DFT results

compound, symmetry, theory, result
zinc-blende CuCl, -, r2SCAN meta-GGA, unit cell volume (Z = 4) 153.8 Å³
CaY3, P-6m2, SCAN, unit cell volume (4 atoms) 140.1 Å³
TbAu2Si2, I4/mmm, r2SCAN meta-GGA, unit cell volume 183.7 Å³; number of atoms in the cell 10; volume per atom 18.37 Å³
Ba2Sr2Nb2O9, P-3, r2SCANh, unit cell volume 483.9 Å³; number of formula units Z 2
Bi2Hg5Si4F36, P-3m1, HSE06+D3, unit cell volume (47 atoms) 660.8 Å³; volume per atom 14.06 Å³
ordered Cd0.25Zn0.75Se, Pm, vdW-DF2, unit cell volume 218.0 Å³; number of atoms in the cell 8; volume per atom 27.25 Å³
KCd2GaO4, I-42m, r2SCAN meta-GGA, unit cell volume (16 atoms) 237.6 Å³
Mg3Zn3S2Te2Se2, Cm, DFT (PBEsol), unit cell volume (Z = 2) 598.7 Å³